Calculated properties

According to optPBE-vdW, Cd4Cu3 (I4/mmm) has a unit cell volume of 247.3 Å³ and a number of formula units Z of 2. According to r²SCAN, MnSc2ZrS6 (R3) has a unit cell volume (hexagonal axes) of 630.0 Å³, a number of formula units Z of 3 and a volume per atom of 21.00 Å³. According to GGA-PBE, monoclinic hafnium(IV) oxide has a unit cell volume of 140.0 Å³, a number of formula units Z of 4 and a volume per atom of 11.67 Å³. At the GGA-PBE level, spinel cadmium indium oxide shows a unit cell volume of 808.6 Å³ and a number of atoms in the cell of 56. At the SOGGA level, MgNiGe2 (Cmcm) shows a unit cell volume of 258.3 Å³ and a number of atoms in the cell of 16. According to r2SCAN+rVV10, cadmium tin diarsenide (R3m) has a unit cell volume (hexagonal axes) of 338.6 Å³ and a number of formula units Z of 3. At the r²SCAN level, Mg3Ag2Au (P4/mmm) shows a unit cell volume (6 atoms) of 107.1 Å³. At the r2SCAN+rVV10 level, elemental phosphorus (C2/m) shows a unit cell volume (16 atoms) of 413.9 Å³. According to Stillinger-Weber (force field), HgZnSSe (R3m) has a unit cell volume (hexagonal axes) of 572.8 Å³ and a number of formula units Z of 6. According to HISS+SOC, Ti6ZnSb2 (P-62m) has a unit cell volume (9 atoms) of 158.7 Å³. According to r²SCAN, KCrSe2 (I-42d) has a unit cell volume (Z = 4) of 453.3 Å³. According to r2SCAN+rVV10, BaHgCl2F (I4/mmm) has a unit cell volume of 484.0 Å³ and a number of atoms in the cell of 20. At the HSE06 level, GdLiO2 (R-3m) shows a unit cell volume (hexagonal axes, 12 atoms) of 188.3 Å³. At the PET-MAD-S 1.6+D3(BJ) (machine-learned potential) level, CdZnTe2 (R3m) shows a unit cell volume (hexagonal axes) of 373.7 Å³, a number of formula units Z of 3 and a volume per atom of 31.14 Å³. At the r²SCAN level, Be15InSi16As32 (I-4) shows a unit cell volume (Z = 2) of 2461 Å³. According to r²SCAN, CsLaHf2S6 (C2/m) has a unit cell volume of 666.2 Å³ and a number of formula units Z of 2. At the GGA-PBEsol level, cubic germanium(II) telluride (Fm-3m) shows a unit cell volume of 206.0 Å³ and a number of formula units Z of 4. At the r2SCAN0 level, GaAlN2 (P4/mmm) shows a unit cell volume of 34.68 Å³, a number of atoms in the cell of 4 and a volume per atom of 8.669 Å³. At the r2SCAN+rVV10 level, CaNi(CN)2 (P2_1/m) shows a unit cell volume of 178.1 Å³ and a number of formula units Z of 2. According to GGA-PBEsol, BaPbSr2Sn4O12 (P4/mmm) has a unit cell volume (20 atoms) of 272.5 Å³ and a volume per atom of 13.63 Å³. At the PET-OMAD-S (machine-learned potential) level, K4AuI2Cl (Imma) shows a unit cell volume (Z = 4) of 1218 Å³. At the GGA-PBEsol level, NiMoF6 (R-3) shows a unit cell volume (hexagonal axes) of 304.5 Å³, a number of formula units Z of 3 and a volume per atom of 12.69 Å³. At the r²SCAN level, NiIr5Ga6 (P2/m) shows a unit cell volume of 163.7 Å³ and a number of atoms in the cell of 12. According to r²SCAN, calcium ferrite-type CaAl2O4 (Pnma) has a unit cell volume of 263.8 Å³, a number of formula units Z of 4 and a volume per atom of 9.423 Å³.